DFT results

At the r2SCAN+rVV10 level, Be3MgTe4 in Pmn21, #31 shows a volume of the conventional unit cell (16 atoms) of 398.6 Å³. At the r2SCAN level, PtFrTeO6 in P312, #149 shows a volume of the conventional unit cell (9 atoms) of 165.9 Å³ and a volume per atom of 18.43 Å³. At the MACE-MPA-0 (machine-learned potential) level, Al10Cu2NbTaTi2 in I4/mmm, #139 shows a volume of the conventional unit cell (32 atoms) of 488.9 Å³. At the r2SCANh level, Al24Sc7LaN32 in Cmm2, #35 shows a volume of the conventional unit cell (Z = 2) of 1477 Å³.